Sr2Zn4AlGe3 (P-4m2) / r2SCAN meta-GGA / interband ε2 averaged over 800–2500 nm 16
Zr5CoZn4 (P4/mmm) / r2SCAN meta-GGA / interband ε2 averaged over 800–2500 nm 33